Computed values

BeCuPdLi in P4/nmm by r²SCAN => intrinsic resistivity at 300 K 7 μΩ·cm
ZnMgO₂ in P3m1, (0001) plane strained biaxially by -0.75% by MACE-MPA-0 (machine-learned potential) => E_strained − E_unstrained 0.916 meV/atom, mean in-plane stress (negative in compression) -1.613 GPa
AuTlBr₄ in C2/m by HSE => theoretical direct band gap 1.42 eV
rock-salt titanium carbide, (110) plane strained biaxially by +1.6% by MEAM (force field) => frequency of the lowest Γ-point optical mode (negative values denote imaginary frequencies) 677.4 1/cm
BaK₂S₂ in P3̄m1 by r²SCAN => theoretical density 2.83 g/cc, signed distance to the hull of all other phases (positive above) 50 meV/atom, cohesive energy (E_coh) 3.61 eV per atom
CrLi₂F₆ in P4₂/mnm by r2SCAN+rVV10 (remark: the magnetic order is undecided) => maximum atomic magnetic moment μ_max 1.62 Bohr magnetons, magnetisation μ0M 0.26 T, E(lowest non-FM order) − E(FM) 0.0 meV per magnetic atom
BiGaP₂O₈ in C2 by G0W0 with spin-orbit coupling => theoretical energy band gap 6.7 eV
TaMoC₂ in R3m by GGA-PBEsol => ΔHf 0.2 eV per atom